compound, symmetry, system, functional, remark, result
magnesium palladium antimonide (Mg₂Pd₃Sb), P-3m1, "(0001) biaxial strain, ε = +1.2%", OFR2, -, volume 16.6 Å³ per atom
rhombohedral yttrium oxyfluoride, -, holes, PBEsol on HSE06 bands, "At their thermal speed the carriers would travel less than 0.5 nm between collisions, so transport in bands, which the calculation assumes, doesn't hold", highest phonon energy 75 meV
RhGaFeCuO₅, Cmc2₁, -, r2SCAN+U+rVV10, -, energy of formation -1.32 eV per atom
Y-Ti-Ir compound YTi₂Ir₂, I4/mmm, -, DFT-r2SCAN, -, theoretical band gap with spin-orbit coupling 0.00 eV
Ca-Hf-Pd compound CaHfPd₂, P4/mmm, -, DFT-r2SCAN, -, resistivity times mean free path along worst axis 13.9 ×10⁻¹⁶ Ω m²
Ac3MnRe2N8, P-3m1, -, DFT-r2SCAN, -, volume 15.4 Å³ per atom
In₄AsSe₃, I4/mmm, (100) surface, r2SCAN+rVV10, -, surface energy 0.47 J/m²
BiBaO₂I, Cmcm, -, DFT-r2SCAN, -, energy above hull 0.0 meV/atom; cohesive energy 4.27 eV/atom; density 6.56 g/cm³; formation energy with spin-orbit coupling -1.937 eV/atom
La-Au-Zn compound LaAuZn, P-6m2, -, DFT-r2SCAN, -, energy of formation -0.72 eV per atom
SrInAsO, P63mc, holes, r2SCAN + SOC, -, Seebeck coefficient at 300 K (doping 1e+18 per cm³) 401 μV/K; Seebeck coefficient at 300 K (doping 1e+19 per cm³) 215 μV/K; Seebeck coefficient at 300 K (doping 1e+20 per cm³) 90 μV/K; Seebeck coefficient at 300 K (doping 1e+21 per cm³) 42 μV/K
2H-molybdenum disulfide, P6₃/mmc, carbon–tungsten defect pair (CS–WMo), DFT-HSE06, -, net spin moment (charge 0) 0 μB; net spin moment (charge -1) 1 μB
alpha-quartz germanium dioxide, P3₁21, vacancy–vacancy defect pair (VO–VO), DFT-r2SCAN, -, transition level above valence band (-1/-2) 4.54 eV
tantalum niobium selenide (TaNbSe₅), Pm, -, DFT-PBEsol, -, density of states within about 0.2 eV of the Fermi level 0.595 states/eV per atom
Mg2Pd3Bi2, R3m, -, DFT-r2SCAN, -, colour CIELAB (L*) 75; colour CIELAB (a*) -4; colour CIELAB (b*) 1; colour CIELAB (C*) 5
C₄H₃N₃, Pc, "ε_[001] = +3%, uniaxial", N12, doubtful, mean electron mass 3.45 electron masses
ReRbO₃S, P2₁/c, -, DFT-r2SCAN, -, quadrupole coupling size (Re) 117 MHz; highest NQR line (Re) 31.4 MHz; field gradient Vzz (S) 4.81 ×10²¹ V/m²; field gradient's asymmetry (S) 0.09; quadrupole coupling size (S) 8.07 MHz; highest NQR line (S) 4.04 MHz
Ca₂Rb₃Br₂Cl₅, I4/mmm, -, r2SCAN+rVV10, -, nearest neighbours (Ca–Cl) 2.66 Å; nearest neighbours (Ca–Br) 2.83 Å; nearest neighbours (Rb–Br) 3.37 Å; nearest neighbours (Rb–Cl) 3.55 Å
strontium titanium niobium oxide (SrTi₂Nb₂O₆), P4/mmm, -, r2SCAN+U, -, interband ε2 (3 eV) 6.9; interband ε2 (5 eV) 5.4
niobium disulfide, R-3m, -, rVV10, -, volume 20.4 Å³ per atom
Ta₆BaCs₂O₃Br₁₅, P-31c, -, r2SCAN+rVV10, -, energy of formation -1.68 eV per atom
titanium cobalt nickel phosphide (Ti₄CoNiP₂), Pm, -, DFT-r2SCAN, -, net moment 0.00 μB per atom
SnW₂S₃Se₃, Cm, "(001) biaxial strain, ε = -1.6%", r2SCAN+D3(BJ), -, volume 20.5 Å³ per atom
Mn-Cu-Au compound MnCuAu₂, P4/mmm, -, DFT-r2SCAN, -, elastic constant (C11) 145 GPa; elastic constant (C12) 135 GPa; elastic constant (C13) 131 GPa; elastic constant (C33) 163 GPa; elastic constant (C44) 65.6 GPa; elastic constant (C66) 80.7 GPa
Zr-Mo-Ru compound ZrMoRu, I4mm, -, DFT-PBEsol, -, resistivity at 300 K 37.5 μΩ cm
Ba₃O₂Cl, P-3m1, -, DFT-r2SCAN, -, logarithmic mean energy of the phonons that couple in r2SCAN 14.7 meV; London penetration depth without defects in r2SCAN 78 nm; coherence length without defects in r2SCAN 535 nm; spread of the superconducting gap over the Fermi surface in r2SCAN 54 %; product of λ and the phonons' mean square energy in r2SCAN 170 meV²
GaBa₄I₂Br, P2/m, -, r2SCAN+rVV10, -, nearest neighbours (Ba–Ga) 3.26 Å; nearest neighbours (Ba–Br) 3.37 Å; nearest neighbours (Ba–I) 3.55 Å
calcium copper nickel oxide (Ca₇Cu₈NiO₁₆), Fmm2, -, DFT-HSE06, -, net moment 0.00 μB per atom
tetragonal AgI, P4/nmm, -, r2SCAN+rVV10, -, "electrons per atom (filled shells, Ag 4d) 9.9; band centre from the valence band top (filled shells, Ag 4d) -3.45 eV; electrons per atom (filled shells, I 5p) 5.4; band centre from the valence band top (filled shells, I 5p) -2.48 eV"
Sr₆ScCrB₆O₁₈, R-3, -, r2SCAN + SOC, -, spin magnetisation 0.09 T
Zr-In-Bi compound ZrInBi, I4/mmm, -, r2SCAN+rVV10, -, wavelength (dip in reflectance) 460 nm; reflectance (dip in reflectance) 51 %
SrBi6O4(PO4)4, P-1, "F on O's site, site 2i at 0.32 0.91 0.9", r2SCAN with HSE06 band edges, further charges may be stable, emission width at 300 K (hole capture at charge -1) 0.62 eV
beta-zinc diphosphide, -, "(001) surface, outermost layer ZnP, subsurface ZnP and P, from the bulk band edges", DFT-r2SCAN, -, surface electron affinity 3.86 eV